Task: estimate the r2SCAN meta-GGA result for the (011) surface of PdAu (Pmma).
Answer: specific surface energy 1.28 J m⁻²

Task: estimate the MS1 result for a monoclinic AgPb2ClBr4(100) slab (No. 12) (5.9-Å-thick slab) (remark: doubtful: it includes the strain energy of another functional's geometry).
Answer: specific surface energy 0.24 J m⁻²

Q: What does r2SCAN meta-GGA give for a hexagonal RuIr3Zn12(11-20) slab (No. 187)?
A: The specific surface energy is 1.24 J m⁻².

Q: What does r2SCAN meta-GGA give for the (111) surface of L12 Pt3Sn (Pm-3m)?
A: The specific surface energy is 1.37 J m⁻².

Task: estimate the r2SCAN meta-GGA result for a trigonal La5NdAl6O18(10-10) slab (No. 150).
Answer: specific surface energy 1.60 J m⁻²

Q: What does r2SCAN meta-GGA give for a tetragonal Lu2CuAl(212) slab (No. 123)?
A: The specific surface energy is 1.44 J m⁻².

Q: What does r2SCAN meta-GGA give for an orthorhombic GaSbTe(001) slab (No. 62)?
A: The specific surface energy is 0.14 J m⁻².

Task: estimate the r2SCAN meta-GGA result for the (010) surface of HgSbP (I212121) (remark: perhaps lowered by a distortion).
Answer: specific surface energy 0.33 J m⁻²

Task: estimate the PET-OMat-S (machine-learned potential) result for the (10-10) surface of FeAl6Ge2 (P-62m) (11.7 Å film).
Answer: specific surface energy 0.61 J m⁻²

Task: estimate the r2SCAN meta-GGA result for an orthorhombic CaVO3(100) slab (No. 62).
Answer: specific surface energy 1.08 J m⁻²

Q: What does PET-OMAD-S (machine-learned potential) give for a cubic ZrAg2In(110) slab (No. 225) (7.1-Å-thick slab)?
A: The specific surface energy is 1.19 J m⁻².

Q: What does r2SCAN meta-GGA give for a hexagonal SrAg2Al3(10-11) slab (No. 191) (outermost layer a half layer of Al, subsurface Ag)?
A: The specific surface energy is 1.17 J m⁻².